DFT results

r2SCAN+rVV10 gives Cu2MgSiTe4 (I-4) a unit cell volume of 439.4 Å³, a number of formula units Z of 2 and a volume per atom of 27.46 Å³.
PBEsol predicts that V$_{3}$NiN (Pm$\bar{3}$m) has a conventional cell volume (Z = 1) of 56.14 Å³.
PET-OMat-S (machine-learned potential) gives Co$_{3}$SeSn$_{2}$S (R3m) a cell volume (hexagonal axes, Z = 3) of 341.8 Å³ and a volume per atom of 16.28 Å³.
r2SCAN+D3(BJ) gives C$_{8}$H$_{8}$Br$_{4}$ (P2$_{1}$/c) a cell volume V of 524.7 Å³ and a number of atoms in the cell of 40.